DFT results

DFT-r2SCAN run on Pt2ZnGa2 (P-3m1) finished: unit cell volume (Z = 1) = 80.75 Å³